formula; symmetry; system; method; result
chalcopyrite ZnGeAs2; I-42d; interstitial As, in the growth that favours it most; r2SCAN with HSE06 band edges; formation energy with Fermi level in mid gap 3.21 eV
Ca2PdZn4Ga3; P-4m2; -; r2SCAN meta-GGA; "colour CIELAB (L*) 83; colour CIELAB (a*) -4; colour CIELAB (b*) 7; colour CIELAB (C*) 8"